formula; space group; functional; result
Hf15Ti4C16As4; R-3m; r2SCAN+rVV10; "cell volume V (hexagonal axes) 1565 Å³; number of atoms in the cell 117; volume per atom 13.38 Å³"
Ge2Ni2Y; I4/mmm, tetragonal; PBE; cell volume V (Z = 2) 162.8 Å³
Ba2CaCrO6; Fm-3m, cubic; r2SCAN; "cell volume V 552.8 Å³; number of formula units Z 4; volume per atom 13.82 Å³"
FeLu2MnO6; P2_1/c, monoclinic; r2SCAN; "cell volume V 217.8 Å³; number of atoms in the cell 20"